{"compound": "BeCaTe2", "space_group": "I-42d, No. 122", "method": "MACE-MPA-0 (machine-learned potential)", "volume of the conventional unit cell [Å³]": 465.7, "number of formula units Z": 4}
{"compound": "LaEuNi4", "space_group": "F-43m, No. 216", "method": "r2SCAN", "volume of the conventional unit cell (Z = 4) [Å³]": 381.1, "volume per atom [Å³]": 15.88}
{"compound": "V6WRu", "space_group": "I4/mmm, No. 139", "method": "r2SCAN", "volume of the conventional unit cell [Å³]": 215.8, "number of atoms in the cell": 16}
{"compound": "Hf2Zr4MnSn2", "space_group": "Amm2, No. 38", "method": "r2SCAN", "volume of the conventional unit cell [Å³]": 381.7, "number of formula units Z": 2, "volume per atom [Å³]": 21.21}
{"compound": "MgCu3", "space_group": "P6_3/mmc, No. 194", "method": "r2SCAN", "volume of the conventional unit cell (8 atoms) [Å³]": 103.8}
{"compound": "YP2O6F", "space_group": "I212121", "method": "LDA", "volume of the conventional unit cell (40 atoms) [Å³]": 525.6, "volume per atom [Å³]": 13.14}
{"compound": "PdPtAuTe4", "space_group": "Imma, No. 74", "method": "r2SCAN+rVV10", "volume of the conventional unit cell [Å³]": 733.9, "number of formula units Z": 4}
{"compound": "Cu3Au-type TiPt3", "method": "PET-OMat-S (machine-learned potential)", "volume of the conventional unit cell [Å³]": 61.39, "number of formula units Z": 1}
{"compound": "Si16S31", "space_group": "P1, No. 1", "method": "r2SCAN+rVV10", "volume of the conventional unit cell (Z = 1) [Å³]": 1027}
{"compound": "Th2Fe2Si2C", "space_group": "C2/m, No. 12", "method": "r2SCAN", "volume of the conventional unit cell [Å³]": 241.5, "number of formula units Z": 2}
{"compound": "wurtzite MgTe", "space_group": "P63mc", "method": "r2SCAN", "volume of the conventional unit cell [Å³]": 134.9, "number of formula units Z": 2}
{"compound": "fcc ScH2", "method": "r2SCAN", "volume of the conventional unit cell [Å³]": 108.4, "number of formula units Z": 4}
{"compound": "ScIn2AlN4", "space_group": "Cmmm, No. 65", "method": "MACE-MPA-0 (machine-learned potential)", "volume of the conventional unit cell [Å³]": 184.3, "number of formula units Z": 2, "volume per atom [Å³]": 11.52}
{"compound": "VNi2Al3", "space_group": "P4/mmm, No. 123", "method": "r2SCAN", "volume of the conventional unit cell (Z = 1) [Å³]": 76.20}
{"compound": "Ti2Ge", "space_group": "P-62m, No. 189", "method": "r2SCAN", "volume of the conventional unit cell [Å³]": 146.2, "number of atoms in the cell": 9}
{"compound": "SrHg", "space_group": "Pm-3m, No. 221", "method": "PET-OMAD-S (machine-learned potential)", "volume of the conventional unit cell [Å³]": 59.97, "number of atoms in the cell": 2}
{"compound": "Li2SiS3", "space_group": "Cc", "method": "r2SCAN", "volume of the conventional unit cell [Å³]": 464.8, "number of atoms in the cell": 24, "volume per atom [Å³]": 19.36}
{"compound": "CrB-type LuGa", "method": "r2SCAN", "volume of the conventional unit cell [Å³]": 175.8, "number of atoms in the cell": 8, "volume per atom [Å³]": 21.98}
{"compound": "cubic CsPbF3", "space_group": "Pm-3m", "method": "PBEsol", "volume of the conventional unit cell (5 atoms) [Å³]": 111.2}
{"compound": "C8H12Br4Se", "space_group": "P-1, No. 2", "method": "r2SCAN+rVV10", "volume of the conventional unit cell (50 atoms) [Å³]": 608.0}
{"compound": "NaBa7(O2)8", "space_group": "I4mm, No. 107", "method": "PBEsol", "volume of the conventional unit cell (48 atoms) [Å³]": 763.2, "volume per atom [Å³]": 15.90}
{"compound": "InAlPBi", "space_group": "P-4m2, No. 115", "method": "PBEsol", "volume of the conventional unit cell (Z = 2) [Å³]": 225.9}
{"compound": "AlBiTe2", "space_group": "C2/c", "method": "r2SCAN", "volume of the conventional unit cell [Å³]": 502.7, "number of formula units Z": 4}
{"compound": "Nb2W3", "space_group": "I4/mmm, No. 139", "method": "r2SCAN", "volume of the conventional unit cell (10 atoms) [Å³]": 166.3}
{"compound": "AlN", "method": "rSCAN", "volume of the conventional unit cell [Å³]": 41.39, "number of atoms in the cell": 4, "volume per atom [Å³]": 10.35}
{"compound": "BaSrLaRuO6", "space_group": "R3", "method": "SevenNet-l3i5+D3(BJ) (machine-learned potential)", "volume of the conventional unit cell (hexagonal axes, Z = 3) [Å³]": 461.4, "volume per atom [Å³]": 15.38}
{"compound": "LiNbMoO6", "space_group": "R3, No. 146", "method": "PBE", "volume of the conventional unit cell (hexagonal axes, 27 atoms) [Å³]": 330.8}
{"compound": "Ta3Zr2N5", "space_group": "R-3m, No. 166", "method": "MACE-MPA-0 (machine-learned potential)", "volume of the conventional unit cell (hexagonal axes, Z = 3) [Å³]": 342.5}
{"compound": "CaAl2ZrO6", "space_group": "R32, No. 155", "method": "r2SCAN+rVV10", "volume of the conventional unit cell (hexagonal axes) [Å³]": 292.4, "number of atoms in the cell": 30, "volume per atom [Å³]": 9.746}
{"compound": "KCsLi2S2", "space_group": "P4mm, No. 99", "method": "PET-MAD-S 1.6 (machine-learned potential)", "volume of the conventional unit cell [Å³]": 146.7, "number of formula units Z": 1}
{"compound": "ZrBeSi", "space_group": "P63/mmc", "method": "PBEsol", "volume of the conventional unit cell [Å³]": 85.36, "number of atoms in the cell": 6, "volume per atom [Å³]": 14.23}
{"compound": "Zr2Mn3Ga", "space_group": "P6_3/mmc, No. 194", "method": "r2SCAN", "volume of the conventional unit cell (12 atoms) [Å³]": 204.0}